Computed values

| Crystal | Symmetry | Case | Functional | Remark | Formation energy [eV] |
|---|---|---|---|---|---|
| triclinic C₃₄H₁₈O₂₀Sr₅ | P1̄, no. 2 | neutral O vacancy, under O-rich conditions, 2i site with fractional coordinates 0.27, 0.04, 0.85 | r²SCAN+rVV10 | - | 5.01 |
| hexagonal Hf₅In₃ | P6₃/mcm, no. 193 | neutral Hf vacancy (8-fold site), In-rich case, periodic cell with 32 atoms | PET-OMat-S (machine-learned potential) | - | 1.43 |
| monoclinic Hf₅S₅Se₃Te₂ | Cm, no. 8 | neutral S vacancy (site 3 of 5), 30-atom supercell, referenced to the pure elements | DFT-r2SCAN | doubtful: it includes the strain energy of another functional's geometry | 4.51 |
| hexagonal Mg₃YZn₃ | P6₃/m, no. 176 | neutral Mg-on-Y antisite defect, 28-atom supercell, referenced to the pure elements | PET-OMat-S (machine-learned potential) | - | 0.89 |
| YScPd2 | Fm-3m | neutral Sc vacancy, 32-atom cell, from the pure elements | PET-OMat-S (machine-learned potential) | - | 1.46 |
| Ti2CdC | P63/mmc | neutral Ti vacancy, 32-atom cell, from the pure elements | DFT-PBEsol | - | 4.62 |
| ZrTaSeTe3 | P3m1 | neutral Ta-on-Zr antisite, 24-atom cell, from the pure elements | r²SCAN+rVV10 | - | 2.11 |
| CaLaPt | F-43m | neutral La vacancy, La-rich | DFT-r2SCAN | - | 0.69 |
| orthorhombic Li₂Tl | Cmcm, no. 63 | neutral Li vacancy, Wyckoff position 4c at (0, 0.08, 0.25), Li-rich limit | DFT-r2SCAN | - | 0.82 |
| TiOCl | Pmmn | neutral O vacancy, O-rich | r²SCAN+U+rVV10 | - | 6.50 |
| tetragonal Sr₃TiRuO₇ | I4mm, no. 107 | neutral Sr vacancy (site 1 of 3), 48-atom supercell, referenced to the pure elements | DFT-HSE06 | doubtful: it includes the strain energy of another functional's geometry | 5.23 |
| FrMnO6At | P312 | neutral Mn interstitial, 27-atom cell, from the pure elements | BEEF-vdW | not the ground state; doubtful: it includes the strain energy of another functional's geometry | 1.14 |
| rhombohedral BS | - | neutral B vacancy, B-rich | r²SCAN+rVV10 | - | 2.51 |
| K2ZnTe2 | C2/c | neutral Te vacancy, 30-atom cell, from the pure elements | DFT-PBEsol | - | 2.58 |
| tetragonal RbReO₄ | I4₁/a, no. 88 | neutral Re vacancy, Re-rich | DFT-r2SCAN | - | 10.13 |
| triclinic In₆Ga₂P₃As₅ | P1, no. 1 | neutral P vacancy (next to 2 Ga and 2 In), 32-atom supercell, referenced to the pure elements | DFT-HSE06 | doubtful: it includes the strain energy of another functional's geometry | 3.10 |
| Ti5Ru8Al3 | P2/m | neutral Ti vacancy (next to 1 Al, 8 Ru and 5 Ti), 32-atom cell, from the pure elements | PET-OMAD-S (machine-learned potential) | - | 4.78 |
| Ba2OsInO6 | Fm-3m | neutral In vacancy, 40-atom cell, from the pure elements | MACE-MPA-0+D3(BJ) (machine-learned potential) | not the ground state | 1.72 |
| Ruddlesden–Popper BaLa₂In₂O₇ | - | neutral La vacancy, La-rich | DFT-r2SCAN | - | 11.85 |
| triclinic InGa₆AlP₈ | P1, no. 1 | neutral Ga vacancy (site 2 of 6), 32-atom supercell, referenced to the pure elements | PET-OMat-S+D3(BJ) (machine-learned potential) | - | 2.72 |
| In5AlAs3Sb3 | Pm | neutral As vacancy (site 1 of 3), 24-atom cell, from the pure elements | DFT-HSE06 | doubtful: it includes the strain energy of another functional's geometry | 2.56 |
| trigonal TiTa₃V₈ | P3m1, no. 156 | neutral vanadium vacancy (site 1 of 4), 36-atom supercell, referenced to the pure elements | PET-OMat-S (machine-learned potential) | - | 2.50 |
| monoclinic Mo₉NiSi₆ | C2, no. 5 | neutral Si-on-Mo antisite defect (15-fold site), 32-atom supercell, referenced to the pure elements | DFT-PBEsol | - | 1.39 |
| ScZrTaO6 | P42nm | neutral Ta vacancy, 36-atom cell, from the pure elements | r²SCAN+rVV10 | doubtful: it includes the strain energy of another functional's geometry | 18.98 |